| Compound | Symmetry | Functional | Remark | Result |
|---|---|---|---|---|
| Sc1 Te2 Y1 | No. 44 | r²SCAN+rVV10 | - | distance to the convex hull 52 meV per atom; cohesive energy 4.81 eV per atom; electronic density of states at the Fermi level N(EF) 0.33 per eV per atom; band-structure Sommerfeld coefficient γ_band 3.12 mJ/(mol K²); volumetric mass density 5.92 g/cm^3; formation enthalpy with spin-orbit coupling -1.410 eV per atom |
| As2 Bi3 La6 Te1 | No. 12 | r²SCAN+rVV10 | - | distance to the convex hull 26 meV per atom; cohesive energy 5.04 eV per atom; electronic density of states at the Fermi level N(EF) 0.24 per eV per atom; band-structure Sommerfeld coefficient γ_band 6.8 mJ/(mol K²); volumetric mass density 7.19 g/cm^3; formation enthalpy with spin-orbit coupling -1.569 eV per atom |
| Ba2 Bi3 Pd4 Sb1 | No. 115 | r²SCAN+rVV10 | - | distance to the convex hull 22 meV per atom; cohesive energy 4.00 eV per atom; electronic density of states at the Fermi level N(EF) 0.50 per eV per atom; band-structure Sommerfeld coefficient γ_band 11.7 mJ/(mol K²); volumetric mass density 9.39 g/cm^3; formation enthalpy with spin-orbit coupling -0.707 eV per atom |
| amorphous Si95Ba5 oxynitride with 19% N | - | r²SCAN+rVV10 | a learned potential made the glass | S_vib(300 K) 1.66 k_B per atom; ZPVE 104 meV per atom |
| Ba2 O6 Os1 Pu1 | No. 225 | r2SCAN | - | distance to the convex hull 19 meV per atom; cohesive energy 5.91 eV per atom; electronic density of states at the Fermi level N(EF) 0.13 per eV per atom; band-structure Sommerfeld coefficient γ_band 3.1 mJ/(mol K²); volumetric mass density 8.86 g/cm^3; formation enthalpy with spin-orbit coupling -2.673 eV per atom |
| Ba6AsSe2I3 | C2/m | r²SCAN+rVV10 | - | distance to the convex hull 0.0 meV per atom; cohesive energy 4.13 eV per atom; electronic density of states at the Fermi level N(EF) 0.39 per eV per atom; band-structure Sommerfeld coefficient γ_band 10.9 mJ/(mol K²); volumetric mass density 5.07 g/cm^3; formation enthalpy with spin-orbit coupling -1.937 eV per atom |
| CaAg6O8 | Fm-3m | r2SCAN | - | distance to the convex hull 32 meV per atom; cohesive energy 3.37 eV per atom; electronic density of states at the Fermi level N(EF) 0.50 per eV per atom; band-structure Sommerfeld coefficient γ_band 17.5 mJ/(mol K²); volumetric mass density 5.56 g/cm^3 |
| WC-type RuB | - | r2SCAN | - | Cv(50 K) 2.4 J/(mol K); Cv(100 K) 11.8 J/(mol K); Cv(200 K) 27.8 J/(mol K); Cv(298 K) 36.8 J/(mol K); Cv(600 K) 45.8 J/(mol K); Cv(1000 K) 48.4 J/(mol K) |
| As1 Fe1 O6 V1 | No. 102 | r²SCAN+U | - | vibrational entropy at 50 K 3.6 J/(mol K); vibrational entropy at 100 K 20.7 J/(mol K); vibrational entropy at 200 K 76.5 J/(mol K); vibrational entropy at 298 K 132.3 J/(mol K); vibrational entropy at 600 K 261.0 J/(mol K); vibrational entropy at 1000 K 369.0 J/(mol K) |
| Hf2 N1 Ti1 | No. 65 | PBEsol+DMFT | - | Sommerfeld constant 6.700 mJ/(mol K²) |
| Ag2 Mg1 Rh1 | No. 123 | r2SCAN | - | distance to the convex hull 97 meV per atom; cohesive energy 3.36 eV per atom; electronic density of states at the Fermi level N(EF) 0.45 per eV per atom; band-structure Sommerfeld coefficient γ_band 4.24 mJ/(mol K²); volumetric mass density 8.83 g/cm^3 |
| Co1 F4 Fe1 | No. 14 | r²SCAN+U | - | Cv(50 K) 21.6 J/(mol K); Cv(100 K) 61.8 J/(mol K); Cv(200 K) 109.8 J/(mol K); Cv(298 K) 128.4 J/(mol K); Cv(600 K) 144.0 J/(mol K); Cv(1000 K) 147.6 J/(mol K) |
| Cu2 O4 Sc1 | No. 88 | r2SCAN | - | mean atomic volume Vat (T = 300 K) 9.99 Å3/atom; mass density at 300 K 5.60 g/cm^3; static-lattice bulk modulus 186 GPa; volumetric elastic modulus at 0 K 180 GPa; volumetric elastic modulus at 300 K 177 GPa; Cp at 300 K 134.4 J/(mol K) |
| P1 Ta1 | No. 187 | a learned potential, harmonic, on a structure that the potential relaxed and DFT didn't | - | upper-to-lower edge frequency ratio of the lowest phonon band gap (machine-learning potential, 1 if no gap) 1.59; zero-point vibrational energy (ZPVE) from a machine-learning interatomic potential 48.2 meV per atom; vibrational contribution to the entropy at T = 298 K (ML potential) 48.6 J/(mol K) |
| Au3 Mg1 Zn1 | No. 11 | r2SCAN | - | distance to the convex hull 12 meV per atom; cohesive energy 3.06 eV per atom; electronic density of states at the Fermi level N(EF) 0.23 per eV per atom; band-structure Sommerfeld coefficient γ_band 2.70 mJ/(mol K²); volumetric mass density 13.53 g/cm^3; formation enthalpy with spin-orbit coupling -0.378 eV per atom |
| C2 O6 Rh1 Yb1 | No. 2 | r2SCAN | - | distance to the convex hull 92 meV per atom; cohesive energy 5.68 eV per atom; electronic density of states at the Fermi level N(EF) 0.59 per eV per atom; band-structure Sommerfeld coefficient γ_band 14.0 mJ/(mol K²); volumetric mass density 5.77 g/cm^3; formation enthalpy with spin-orbit coupling -1.713 eV per atom |